First-principles data

Compound	Symmetry	Case	Method	Remark	Result
Al31Sn2Sb15As16	P1	-	HSEsol	-	formation energy from the elements -0.39 eV/atom
CdS	R3m	-	r²SCAN+rVV10	-	mean onsite force constant of the cadmium atoms 99 N/m; mean onsite force constant of the sulfur atoms 127 N/m
indium gallium zinc oxide (InGaZnO₄)	P2/m, No. 10	Hf_{In}-F_{O} pair, long-range-ordered alloy	HSE06	shallow levels aren't counted	stable charge state for all Fermi levels in the gap 2 e
VMoPd	P4/nmm, No. 129	-	r2SCAN	-	theoretical E_gap 0.00 eV